Calculated properties

r²SCAN+U run on cerous arsenate [I4₁/amd] finished: E_hull = 8 meV/atom, density ρ = 5.26 g/cm3
r²SCAN+U run on Tl₂FeSnF₆ [Pmmn] finished: E_hull = 62 meV/atom, density ρ = 6.41 g/cm3, heat of formation with spin-orbit effects included = -2.180 eV atom⁻¹
r²SCAN run on CaSnV₂O₈ [C2/m] finished: E_hull = 2 meV/atom, cohesion energy = 5.70 eV atom⁻¹, density ρ = 3.81 g/cm3, heat of formation with spin-orbit effects included = -2.576 eV atom⁻¹
r²SCAN+rVV10 run on Rb₂HgTe₂ [Ibam] finished: E_hull = 0.0 meV/atom, cohesion energy = 2.39 eV atom⁻¹, density ρ = 5.08 g/cm3, heat of formation with spin-orbit effects included = -0.909 eV atom⁻¹
r²SCAN+rVV10 run on Cs2TiS3 [Cmcm] finished: E_hull = 0.0 meV/atom, cohesion energy = 4.28 eV atom⁻¹, density ρ = 3.70 g/cm3
r²SCAN+U run on Fe₃B₇O₁₄ [Cc] finished: E_hull = 0.0 meV/atom, density ρ = 3.54 g/cm3
r²SCAN run on Tl₂Cr₂TeS₆ [C2/m] finished: E_hull = 35 meV/atom, cohesion energy = 3.44 eV atom⁻¹, density ρ = 5.32 g/cm3, heat of formation with spin-orbit effects included = -0.577 eV atom⁻¹
r²SCAN+rVV10 run on Ba₂SbCl [Pnma] finished: E_hull = 24 meV/atom, cohesion energy = 4.12 eV atom⁻¹, density ρ = 4.58 g/cm3, heat of formation with spin-orbit effects included = -1.981 eV atom⁻¹
r²SCAN+U run on Mg(VO)₂(PO₄)₂ [C2/m] finished: E_hull = 28 meV/atom, density ρ = 3.30 g/cm3
r²SCAN+rVV10 run on C₁₆H₂₁NOTi [P-1] finished: E_hull = 235 meV/atom, cohesion energy = 4.74 eV atom⁻¹, density ρ = 1.39 g/cm3
r²SCAN+rVV10 run on MnInAlTe₄ [I-4] finished: E_hull = 0.0 meV/atom, cohesion energy = 3.35 eV atom⁻¹, density ρ = 5.06 g/cm3, heat of formation with spin-orbit effects included = -0.502 eV atom⁻¹
r²SCAN+U run on calcium ferrate(IV) [P-1] finished: E_hull = 137 meV/atom, density ρ = 3.73 g/cm3